Calculated properties

C10H14N4O3 in P-1, at a pressure of 2 GPa / HSE12s / electron effective mass 1.35 m_0
AgNi(SO4)F in P-1 / r2SCAN+U / electron effective mass 22.00 m_0
thortveitite-type manganese(II) pyrovanadate / r2SCAN+U / electron effective mass 2.40 m_0
Cs4Ca2Cl4IBr3 in Amm2, +1% uniaxial strain along [010], other dimensions held / LDA / electron effective mass 0.35 m_0
C-type lutetium disilicate, [001], [010] shear strain component = +2.25% / PBEsol / electron effective mass 0.46 m_0
RbTlPaBr6 in P-31c / r2SCAN+rVV10 / electron effective mass 15.00 m_0
CsBaAs in P-62m / MS-B86bl / electron effective mass 0.21 m_0
K2CdThTe2S2 in P2/m / EV93 / electron effective mass 0.62 m_0
Rb2InRhO4 in P-3m1 / r2SCAN / electron effective mass 7.30 m_0
Ba2LuAuO6 in Fm-3m / PBEsol / electron effective mass 0.42 m_0
Ca5GeSb2 in Pnma / r2SCAN+rVV10 / electron effective mass 0.81 m_0
MgTl2SeSTe2 in P1 / HLE17 / electron effective mass 0.18 m_0
CsKPdH2 in I4mm / mBJ / electron effective mass 0.49 m_0
Cu2NiO2 in C2/c / r2SCAN / electron effective mass 1.50 m_0
Ni4Ta2O9 in P-3c1 / r2SCAN+U / electron effective mass 12.00 m_0
GaAl2BN4 in I-4 / HSE06 / electron effective mass 0.43 m_0
RbUO3Cl in P2_1/m / r2SCAN / electron effective mass 23.00 m_0
NbSe2Br2 in C2/m, sheet, 2 layers / r2SCAN+D3(BJ) / electron effective mass 1.20 m_0
AlO (aluminium(II) oxide) in Imm2, biaxial ε∥ = -1%, (010) plane / vdW-DF2 / electron effective mass 0.83 m_0
Ge3SiTe4 in Pmn2_1 / r2SCAN+rVV10 / electron effective mass 0.11 m_0
InAl2GaAsPSb2 in P1, periodic 2/2 multilayer / r2SCAN / electron effective mass 0.19 m_0
K3Y2UTe6 in C2/m / r2SCAN+rVV10 / electron effective mass 0.47 m_0
C9H14O5 in P2_1 / r2SCAN+rVV10 / electron effective mass 21.00 m_0
K3Sb2(NO3)2F7 in C2/m / r2SCAN / electron effective mass 3.30 m_0
CoSb2Se4 in C2/m / r2SCAN+rVV10 / electron effective mass 16.00 m_0
C8H12FeKN8 in C2/c / r2SCAN+rVV10 / electron effective mass 48.00 m_0
Fr2AgBiBr2Cl4 in I4/mmm / r2SCAN+D3(BJ)-ATM / electron effective mass 0.35 m_0
Zn4In3AlP4Te4 in R3m, carriers: both / HSE06 with spin-orbit coupling where it matters / electron effective mass 0.13 m_0
CaSn2O3 in Pnma / r2SCAN+rVV10 / electron effective mass 0.51 m_0
RbAuH3 in I4/mmm / PBEsol / electron effective mass 0.29 m_0
Nb2S2ICl in Imm2 / r2SCAN / electron effective mass 1.60 m_0
MnHf(AsO4)2 in I-4m2 / r2SCAN+U / electron effective mass 0.45 m_0